DFT results

compound; space group; system; functional; remark; optical absorption edge taken at α = 1 μm⁻¹ [eV]
Sr₂Cd₂P₂Te; R3̄m; -; r²SCAN+rVV10 with independent particles and r²SCAN+rVV10's gap, where absorption reaches 1 per μm; -; 1.43
barium disulfide; I4/mcm; gap: HSE06, wavelength: 589, thickness: 500; r²SCAN with independent particles and HSE06's gap, where absorption reaches 1 per μm; by direct transitions alone, 0.51 eV above the indirect gap; 2.89
InPaO4; C2/c; gap: HSE06, wavelength: 589, thickness: 500; r²SCAN+rVV10 with independent particles and HSE06's gap, where absorption reaches 1 per μm; by direct transitions alone, 0.09 eV above the indirect gap; 4.69
TeBr₂Cl₂; I4̄2m; -; r²SCAN+rVV10 with independent particles and HSE06's gap, where absorption reaches 1 per μm; by direct transitions alone, 0.04 eV above the indirect gap; 3.52